Calculated properties

formula & space group & method & average DOS within approximately ±0.4 eV of the Fermi level [states/eV per atom] \\
\hline
CoNiInBi & #31 & DFT-PBEsol & 0.823 \\